Task: estimate the HSE06 hybrid DFT result for C incorporated on the Sb sublattice (CSb) in α-MgAgSb.
Answer: E(0/1−) - E_VBM 0.00 eV and E_CBM - E(0/1−) 0.30 eV

Task: estimate the HSE06 hybrid DFT result for Cr incorporated on the Zn sublattice (CrZn) in ZnSe.
Answer: E(1+/0) - E_VBM 0.52 eV, E_CBM - E(1+/0) 1.89 eV, E(0/1−) - E_VBM 2.15 eV and E_CBM - E(0/1−) 0.26 eV
As measured, ZnSe (F-43m) has a defect level above the valence band of 0.44 eV (for Cr, single donor (0/+)) and a defect level above the valence band of 2.24 eV (for Cr, single acceptor (0/-), optical value).

Task: estimate the PBE0 result for the Mg–Sn complex (MgHf–SnHf) in m-HfO2 (remark: the host may rearrange around Mg_Hf–Sn_Hf(+2); the host may rearrange around Mg_Hf–Sn_Hf(+1); a lower state of Mg_Hf–Sn_Hf(+1) may be missing).
Answer: E(2+/1+) - E_VBM 0.54 eV

Q: What does r2SCAN with HSE06 band edges give for Br vacancy in Sr2CuO2Br [R-3m]?
A: The E(1+/0) - E_VBM is 2.73 eV and the E_CBM - E(1+/0) is 1.46 eV.

Task: estimate the r2SCAN with HSE06 band edges result for a N monovacancy (VN) in CaSiN2 [Pbca] (8c position, (x, y, z) = (0.2, 0.57, 0.41)) (remark: further charges may be stable).
Answer: E(3+/1+) - E_VBM 1.34 eV, E_CBM - E(3+/1+) 3.41 eV, E(1+/0) - E_VBM 3.50 eV, E_CBM - E(1+/0) 1.25 eV, E(0/1−) - E_VBM 3.55 eV and E_CBM - E(0/1−) 1.19 eV

Q: What does HSE06 hybrid DFT give for Fe incorporated on the Zn sublattice (FeZn) in Zn2TaN3 [Cmc21]?
A: The E(1+/0) - E_VBM is 1.81 eV, the E_CBM - E(1+/0) is 1.68 eV, the E(0/1−) - E_VBM is 3.29 eV and the E_CBM - E(0/1−) is 0.20 eV.

Q: What does HSE06 hybrid DFT give for Nb incorporated on the W sublattice (NbW) in Y6WO12 [R-3] (remark: further charges may be stable)?
A: The E(1+/1−) - E_VBM is 0.73 eV and the E_CBM - E(1+/1−) is 3.80 eV.

Task: estimate the HSE06 hybrid DFT result for an O monovacancy (VO) in Mo2O4(P2O7) [Pnma] (4c position, (x, y, z) = (0.05, 0.25, 0.08)) (remark: further charges may be stable).
Answer: E(2+/1+) - E_VBM 1.78 eV, E_CBM - E(2+/1+) 2.44 eV and E(1+/0) - E_VBM 3.25 eV

Task: estimate the r2SCAN with HSE06 band edges result for N incorporated on the O sublattice (NO) in Ba3Te2O9 [P63/mmc] (Wyckoff site 6h, x = 0.86, y = 0.71, z = 0.25).
Answer: E(1+/0) - E_VBM 0.78 eV, E_CBM - E(1+/0) 3.71 eV, E(0/1−) - E_VBM 2.29 eV and E_CBM - E(0/1−) 2.20 eV

Q: What does r2SCAN meta-GGA give for a F interstitial defect (F_i) in a-Al25Si12.5O62.5 (site-averaged) (remark: the same calculation in HSE06 failed its lab check; a learned potential made the glass)?
A: The E(0/1−) - E_VBM is 0.38 eV.

Q: What does HSE06 hybrid DFT give for N on O's site in SrZrO3 [Pnma] (site 8d at 0.21 0.54 0.71) (remark: further charges may be stable)?
A: The E(3+/2+) - E_VBM is 1.51 eV, the E_CBM - E(3+/2+) is 3.80 eV, the E(2+/0) - E_VBM is 1.96 eV, the E_CBM - E(2+/0) is 3.35 eV, the E(0/1−) - E_VBM is 2.11 eV and the E_CBM - E(0/1−) is 3.20 eV.

Task: estimate the r2SCAN+rVV10 with HSE06 band edges result for a Se monovacancy (VSe) in ordered Mg0.5Cd0.5Te0.5Se0.5 [R3m] (remark: further charges may be stable).
Answer: E(2+/0) - E_VBM 0.52 eV and E_CBM - E(2+/0) 1.31 eV

Q: What does HSE06 hybrid DFT give for a Pb monovacancy (VPb) in tetragonal PbTeO3 (remark: further charges may be stable)?
A: The E(3+/2+) - E_VBM is 0.28 eV, the E_CBM - E(3+/2+) is 3.54 eV, the E(2+/2−) - E_VBM is 1.22 eV and the E_CBM - E(2+/2−) is 2.60 eV.

Task: estimate the HSE06 hybrid DFT result for a Cu interstitial defect (Cu_i) in a-Hf18.18Si18.18O45.45N18.18 (site-averaged) (remark: this method failed its lab check in oxides; a learned potential made the glass).
Answer: E(2+/1+) - E_VBM 1.01 eV, E_CBM - E(2+/1+) 3.37 eV, E(1+/0) - E_VBM 3.37 eV, E_CBM - E(1+/0) 1.02 eV, E(0/1−) - E_VBM 3.17 eV and E_CBM - E(0/1−) 1.22 eV

Task: estimate the r2SCAN+rVV10 with HSE06 band edges result for Al incorporated on the Mg sublattice (AlMg) in Ba2MgBiSb [Cmc21].
Answer: E(1+/0) - E_VBM 1.18 eV and E_CBM - E(1+/0) 0.02 eV

Task: estimate the DD-RSH-CAM result for P incorporated on the Se sublattice (PSe) in Th2Se5 [Pbcn] (8d: 0.13, 0.39, 0.12).
Answer: E(0/1−) - E_VBM 0.00 eV and E_CBM - E(0/1−) 1.27 eV

Task: estimate the r2SCAN with HSE06 band edges result for F incorporated on the O sublattice (FO) in Ti2O(PO4)2 [P-1] (2i Wyckoff site with reduced coordinates (0.25, 1.0, 0.11)) (remark: further charges may be stable).
Answer: E(1+/0) - E_VBM 3.48 eV and E_CBM - E(1+/0) 1.31 eV

Q: What does HSE06 hybrid DFT give for O vacancy in SrAl2O4 [P63] (site 6c at 0.09 0.37 0.51) (remark: further charges may be stable)?
A: The E(2+/0) - E_VBM is 3.51 eV and the E_CBM - E(2+/0) is 2.32 eV.

Q: What does DD-RSH-CAM give for Si on N's site in rock-salt ScN [Fm-3m]?
A: The E(2+/1+) - E_VBM is 0.52 eV, the E_CBM - E(2+/1+) is 0.43 eV, the E(1+/0) - E_VBM is 0.71 eV and the E_CBM - E(1+/0) is 0.24 eV.

Task: estimate the r2SCAN meta-GGA result for Y incorporated on the Hf site (YHf) in a-Hf12.5Al25O62.5 (site-averaged) (remark: the same calculation in HSE06 failed its lab check; a learned potential made the glass).
Answer: E(0/1−) - E_VBM 0.29 eV

Q: What does HSE06 hybrid DFT give for F on O's site in amorphous InGaZnO4 (mean over sites) (remark: this method failed its lab check; a learned potential made the glass; only 2 of 6 sites gave a value)?
A: The E(1+/1−) - E_VBM is 3.25 eV and the E_CBM - E(1+/1−) is -0.55 eV.

Task: estimate the r2SCAN with HSE06 band edges result for Hf incorporated on the Lu sublattice (HfLu) in Lu2ZrO5 [Cmcm].
Answer: E(1+/0) - E_VBM 5.10 eV and E_CBM - E(1+/0) 0.70 eV

Task: estimate the r2SCAN with HSE06 band edges result for Li on Mg's site in Ba2MgC6O6N6 [R-3] (remark: further charges may be stable).
Answer: E(0/1−) - E_VBM 0.91 eV and E_CBM - E(0/1−) 4.79 eV

Task: estimate the r2SCAN with HSE06 band edges result for Cu incorporated on the Si sublattice (CuSi) in sinoite (Si2ON2).
Answer: E(1+/0) - E_VBM 0.48 eV, E_CBM - E(1+/0) 6.12 eV, E(0/1−) - E_VBM 1.67 eV, E_CBM - E(0/1−) 4.94 eV, E(1−/2−) - E_VBM 3.13 eV and E_CBM - E(1−/2−) 3.48 eV